monoclinic Li2SrNiH6 (space group C2/m) / r²SCAN / one-dimensional √⟨u²⟩ for Sr at 0 K: 5.0 pm / one-dimensional √⟨u²⟩ for Sr at room temperature: 13.0 pm
rhombohedral B6P (space group R-3m) / r²SCAN / one-dimensional √⟨u²⟩ for B at 0 K: 5.0 pm / one-dimensional √⟨u²⟩ for B at room temperature: 5.6 pm / one-dimensional √⟨u²⟩ for P at 0 K: 3.8 pm / one-dimensional √⟨u²⟩ for P at room temperature: 4.9 pm
rock-salt ScN (space group Fm-3m) / r²SCAN / one-dimensional √⟨u²⟩ for N at 0 K: 5.1 pm / one-dimensional √⟨u²⟩ for N at room temperature: 6.1 pm / one-dimensional √⟨u²⟩ for Sc at 0 K: 3.8 pm / one-dimensional √⟨u²⟩ for Sc at room temperature: 5.5 pm
wurtz-kesterite Ag2ZnSiS4 / r²SCAN / one-dimensional √⟨u²⟩ for Ag at 0 K: 5.5 pm / one-dimensional √⟨u²⟩ for Ag at room temperature: 16.7 pm
alpha-cristobalite SiO2 (space group P4_12_12) / r²SCAN / one-dimensional √⟨u²⟩ for O at 0 K: 6.3 pm / one-dimensional √⟨u²⟩ for O at room temperature: 12.8 pm / one-dimensional √⟨u²⟩ for Si at 0 K: 4.4 pm / one-dimensional √⟨u²⟩ for Si at room temperature: 9.0 pm